Simulation summary

[DFT-r2SCAN] Pb2NiZr6 in No. 189: mean Bader basin volume (Zr) = 18.9 Å³, mean Bader basin volume (Ni) = 22.4 Å³, mean Bader basin volume (Pb) = 31.4 Å³
[r2SCAN+rVV10] C2H6O2N4 in No. 14: mean Bader basin volume (C) = 4.9 Å³, mean Bader basin volume (H) = 2.8 Å³, mean Bader basin volume (O) = 15.5 Å³, mean Bader basin volume (N) = 12.9 Å³
[r2SCAN+rVV10] Cd2ZnCl6 in C2/c: mean Bader basin volume (Cd) = 16.1 Å³, mean Bader basin volume (Zn) = 11.8 Å³, mean Bader basin volume (Cl) = 29.9 Å³
[DFT-r2SCAN] PdTiZr in No. 38: mean Bader basin volume (Zr) = 17.3 Å³, mean Bader basin volume (Ti) = 14.6 Å³, mean Bader basin volume (Pd) = 22.4 Å³
[r2SCAN+rVV10] C12H11NO2S in No. 2: mean Bader basin volume (C) = 10.0 Å³, mean Bader basin volume (H) = 6.5 Å³, mean Bader basin volume (O) = 13.3 Å³, mean Bader basin volume (N) = 23.5 Å³, mean Bader basin volume (S) = 25.9 Å³
[r2SCAN+rVV10] thiourea (CH4N2S) in Pnma: mean Bader basin volume (C) = 7.0 Å³, mean Bader basin volume (H) = 3.1 Å³, mean Bader basin volume (N) = 16.9 Å³, mean Bader basin volume (S) = 29.6 Å³
[DFT-r2SCAN] Zn3PdTi12 in No. 123: mean Bader basin volume (Ti) = 14.0 Å³, mean Bader basin volume (Pd) = 26.0 Å³, mean Bader basin volume (Zn) = 21.6 Å³
[r2SCAN+rVV10] BaYAuSeS2 in Cmcm: mean Bader basin volume (Ba) = 26.2 Å³, mean Bader basin volume (Y) = 14.6 Å³, mean Bader basin volume (Au) = 22.4 Å³, mean Bader basin volume (Se) = 28.3 Å³, mean Bader basin volume (S) = 29.4 Å³
[DFT-r2SCAN] InZn4Mg in No. 216: mean Bader basin volume (Mg) = 6.8 Å³, mean Bader basin volume (Zn) = 17.8 Å³, mean Bader basin volume (In) = 23.9 Å³
[r2SCAN+rVV10] C16H14S4 in No. 14: mean Bader basin volume (C) = 10.6 Å³, mean Bader basin volume (H) = 6.2 Å³, mean Bader basin volume (S) = 28.0 Å³
[r2SCAN+rVV10] LuO2H2Cl in No. 11: mean Bader basin volume (Lu) = 11.9 Å³, mean Bader basin volume (O) = 12.8 Å³, mean Bader basin volume (H) = 2.1 Å³, mean Bader basin volume (Cl) = 25.8 Å³
[DFT-r2SCAN] Pt3Ca5 in No. 193: mean Bader basin volume (Ca) = 15.2 Å³, mean Bader basin volume (Pt) = 41.1 Å³
[DFT-r2SCAN] Pd2Mg2Sr in No. 139: mean Bader basin volume (Sr) = 20.6 Å³, mean Bader basin volume (Mg) = 8.7 Å³, mean Bader basin volume (Pd) = 37.1 Å³
[DFT-r2SCAN] Co12P7 in No. 174: mean Bader basin volume (Co) = 9.5 Å³, mean Bader basin volume (P) = 12.4 Å³
[r2SCAN+rVV10] C18H30N4S2 in P-1: mean Bader basin volume (C) = 8.8 Å³, mean Bader basin volume (H) = 6.9 Å³, mean Bader basin volume (N) = 13.6 Å³, mean Bader basin volume (S) = 27.2 Å³
[DFT-r2SCAN] ZrCoNiSn in F-43m: mean Bader basin volume (Zr) = 13.5 Å³, mean Bader basin volume (Co) = 14.7 Å³, mean Bader basin volume (Ni) = 14.7 Å³, mean Bader basin volume (Sn) = 19.2 Å³
[DFT-r2SCAN] Fe4WV3Zr4 in No. 38: mean Bader basin volume (Zr) = 15.1 Å³, mean Bader basin volume (V) = 13.9 Å³, mean Bader basin volume (W) = 23.1 Å³, mean Bader basin volume (Fe) = 16.9 Å³
[DFT-r2SCAN] FeNbGe in No. 189: mean Bader basin volume (Nb) = 14.5 Å³, mean Bader basin volume (Fe) = 12.6 Å³, mean Bader basin volume (Ge) = 16.9 Å³
[DFT-r2SCAN] Pb2HIO6 in No. 1: mean Bader basin volume (Pb) = 21.9 Å³, mean Bader basin volume (H) = 2.1 Å³, mean Bader basin volume (I) = 8.6 Å³, mean Bader basin volume (O) = 14.7 Å³
[DFT-r2SCAN] SnPdNiHf in No. 216: mean Bader basin volume (Hf) = 13.5 Å³, mean Bader basin volume (Ni) = 15.0 Å³, mean Bader basin volume (Pd) = 18.6 Å³, mean Bader basin volume (Sn) = 18.8 Å³
[DFT-r2SCAN] AlAuPt6 in No. 123: mean Bader basin volume (Pt) = 16.9 Å³, mean Bader basin volume (Au) = 15.8 Å³, mean Bader basin volume (Al) = 4.8 Å³
[DFT-r2SCAN] Y6AuZn5 in Cmmm: mean Bader basin volume (Y) = 17.2 Å³, mean Bader basin volume (Au) = 33.4 Å³, mean Bader basin volume (Zn) = 27.1 Å³
[DFT-r2SCAN] Zn3Au2Pt in No. 15: mean Bader basin volume (Pt) = 19.2 Å³, mean Bader basin volume (Au) = 19.2 Å³, mean Bader basin volume (Zn) = 11.3 Å³
[DFT-r2SCAN] TiZrHf in No. 187: mean Bader basin volume (Hf) = 21.2 Å³, mean Bader basin volume (Zr) = 24.0 Å³, mean Bader basin volume (Ti) = 17.4 Å³
[DFT-r2SCAN] InGa6 in P4/nbm: mean Bader basin volume (In) = 23.5 Å³, mean Bader basin volume (Ga) = 18.9 Å³
[r2SCAN+rVV10] Ba4As2S in No. 122: mean Bader basin volume (Ba) = 28.7 Å³, mean Bader basin volume (As) = 42.5 Å³, mean Bader basin volume (S) = 36.6 Å³
[r2SCAN+U] AgMoS2O8 in No. 12: mean Bader basin volume (Ag) = 20.0 Å³, mean Bader basin volume (Mo) = 12.6 Å³, mean Bader basin volume (S) = 3.6 Å³, mean Bader basin volume (O) = 14.8 Å³
[DFT-r2SCAN] PdNdKO3 in No. 12: mean Bader basin volume (K) = 18.6 Å³, mean Bader basin volume (Nd) = 16.5 Å³, mean Bader basin volume (Pd) = 17.2 Å³, mean Bader basin volume (O) = 13.8 Å³
[DFT-r2SCAN] TiZrSbP in No. 187: mean Bader basin volume (Zr) = 14.5 Å³, mean Bader basin volume (Ti) = 10.7 Å³, mean Bader basin volume (Sb) = 30.2 Å³, mean Bader basin volume (P) = 23.2 Å³
[DFT-r2SCAN] Ca3YRhO6 in R-3c: mean Bader basin volume (Ca) = 11.7 Å³, mean Bader basin volume (Y) = 12.6 Å³, mean Bader basin volume (Rh) = 11.1 Å³, mean Bader basin volume (O) = 13.5 Å³
[r2SCAN+rVV10] C8H4O8Pb2 in No. 2: mean Bader basin volume (Pb) = 21.5 Å³, mean Bader basin volume (H) = 5.8 Å³, mean Bader basin volume (C) = 6.0 Å³, mean Bader basin volume (O) = 15.1 Å³
[DFT-r2SCAN] MoNi2Si3 in Pmc21: mean Bader basin volume (Mo) = 14.6 Å³, mean Bader basin volume (Ni) = 12.3 Å³, mean Bader basin volume (Si) = 12.5 Å³